First-principles data

AgInS2 (R-3m), Co on In's site, in the growth that favours it most by r2SCAN with HSE06 band edges -> E_form (EF at midgap) 0.97 eV
rock-salt MgSe (Fm-3m), F on Se's site, in the growth that favours it most by r2SCAN with HSE06 band edges -> E_form (EF at midgap) 0.42 eV
tetragonal ordered Cd₀.₅Zn₀.₅S (P-4m2), zinc-on-cadmium antisite defect, growth conditions giving the lowest defect formation energy by r2SCAN with HSE06 band edges -> E_form (EF at midgap) 0.00 eV
CdGeN2 (I-42d), interstitial H, in the growth that favours it most by r2SCAN with HSE06 band edges -> E_form (EF at midgap) 0.38 eV
BaAl4S7 (Pmn21), interstitial Ba, in the growth that favours it most by r2SCAN with HSE06 band edges (remark: further charges may be stable) -> E_form (EF at midgap) 3.57 eV
monoclinic ordered TiRhSb₀.₅As₀.₅ (Pm), missing rhodium atom, under growth conditions most conducive to the defect, on the 1a site at (0.24, 0, 1.0) by r2SCAN with HSE06 band edges (remark: further charges may be stable) -> E_form (EF at midgap) 1.82 eV
c-Hf₃N₄, substitutional carbon on the nitrogen site, μi fixed by the host's decomposition phases by r2SCAN with HSE06 band edges -> E_form (EF at midgap) 3.83 eV
hexagonal ordered RbZnAs₀.₅P₀.₅ (P-6m2), substitutional oxygen on the phosphorus site, growth conditions giving the lowest defect formation energy by r2SCAN+rVV10 with HSE06 band edges (remark: further charges may be stable) -> E_form (EF at midgap) 2.74 eV